First-principles data

Ga5AlN5As [P3m1]
functional: r²SCAN
conventional cell volume (Z = 1): 154.1 Å³